Computed values

Formula; Space group; Case; Theory; Surface electron affinity [eV]
InSiSe3; C2/m; (001) surface, ending in Se over Si, from the bulk band edges; DFT-HSE06; 4.3
TiTa3O6; R-3, #148; (21-34)-oriented surface, terminated by TiO2 (out of TiTa3O6) over TaO2 (out of TiTa3O6), TiTa2O4 (out of TiTa3O6), Ta3O4 (out of TiTa3O6) and TiTa3O6, from the bulk band edges; r²SCAN+U; 3.1